First-principles data

GFN1-xTB (tight binding) run on InAl3P3Sb (Amm2) finished: volume of the unit cell (16 atoms) = 369.2 Å³
PET-OMAD-S (machine-learned potential) run on Sr2SbBr (I41/amd) finished: volume of the unit cell = 555.9 Å³, number of atoms in the cell = 16, volume per atom = 34.74 Å³
r2SCAN+rVV10 run on ZnAlSbSe (Pmn21) finished: volume of the unit cell = 205.5 Å³, number of atoms in the cell = 8
Stillinger-Weber (force field) run on Cd3HgSe4 (R3m) finished: volume of the unit cell (hexagonal axes) = 667.2 Å³, number of formula units Z = 3, volume per atom = 27.80 Å³
r2SCAN+D4 run on HfGeTe4 (Cmc21) finished: volume of the unit cell = 722.4 Å³, number of atoms in the cell = 24, volume per atom = 30.10 Å³
optB88-vdW run on RbCdIrBr4Cl2 (C2) finished: volume of the unit cell = 588.2 Å³, number of formula units Z = 2
HSE06 hybrid DFT run on Mg2PtSn2O8 (C2/m) finished: volume of the unit cell = 313.6 Å³, number of formula units Z = 2
r2SCAN meta-GGA run on Pb4Hf3TiO12 (Cm) finished: volume of the unit cell = 559.6 Å³, number of formula units Z = 2
r2SCAN meta-GGA run on Ba2Pd2Pb (Fdd2) finished: volume of the unit cell (40 atoms) = 1163 Å³
r2SCAN meta-GGA run on Ni2CuAl2 (P3m1) finished: volume of the unit cell = 65.24 Å³, number of atoms in the cell = 5
MACE-MPA-0 (machine-learned potential) run on ordered Al0.5In0.5GaO3 (R3) finished: volume of the unit cell (hexagonal axes) = 312.1 Å³, number of atoms in the cell = 30
r2SCAN meta-GGA run on NaAuHfF6 (P-6) finished: volume of the unit cell (9 atoms) = 110.0 Å³
HSE06 hybrid DFT run on SrV2O6 (P-31m) finished: volume of the unit cell = 114.1 Å³, number of atoms in the cell = 9
r2SCAN meta-GGA run on Co2Ni2Ga (I4/mmm) finished: volume of the unit cell = 113.3 Å³, number of atoms in the cell = 10
HSE06 hybrid DFT run on PdAg3Zn4 (P4/mmm) finished: volume of the unit cell = 124.5 Å³, number of atoms in the cell = 8, volume per atom = 15.56 Å³
r2SCAN+rVV10 run on Ag2CdSnSe2S2 (Fmm2) finished: volume of the unit cell = 825.0 Å³, number of atoms in the cell = 32, volume per atom = 25.78 Å³